compound & space group & method & magnetic moment [μB/atom] \\
\hline
r-BS & R-3m & r2SCAN & 0.00 \\
NaVSiO5 & C2/c & r2SCAN & 0.00 \\
BeK$_{2}$P$_{2}$ & No. 36 & r²SCAN+rVV10 & 0.00 \\
FeKF$_{4}$ & No. 187 & r²SCAN+U & 0.00 \\
Cr$_{9}$PtK$_{2}$S$_{16}$ & No. 2 & r2SCAN & 0.00 \\
CoCs$_{3}$O$_{4}$ & No. 42 & r²SCAN+U & 0.00 \\
NaTaS2 & P63mc & r2SCAN & 0.00 \\
BiLa$_{3}$Se$_{3}$ & No. 221 & r²SCAN+rVV10 & 0.00 \\
YLi$_{3}$I$_{6}$ & No. 148 & r²SCAN+rVV10 & 0.00 \\
InBr & No. 63 & r2SCAN & 0.00 \\
Ca4Sb3 & I-43d & r²SCAN+rVV10 & 0.00 \\
TlCuSi$_{2}$P$_{4}$ & No. 82 & HSE06 & 0.00 \\